DFT results

At the spin-polarised G0W0@r2SCAN level, Y2PtGeRu2O12 (space group #149) (start: r²SCAN) shows a G0W0 quasiparticle energy of the lowest unoccupied d level measured from E_C (r2SCAN start) of 0.00 eV.